Calculated properties

| crystal | symmetry | method | intensity reflection coefficient at 450 nm [%] | intensity reflection coefficient at 550 nm [%] | intensity reflection coefficient at 633 nm [%] | intensity reflection coefficient at 650 nm [%] |
|---|---|---|---|---|---|---|
| Mo3RuBe8 | P3m1 | r²SCAN | 61 | 56 | 58 | 59 |
| Pt1 Sb2 Sr1 | P21/m | r²SCAN+rVV10 | 44 | 45 | 48 | 49 |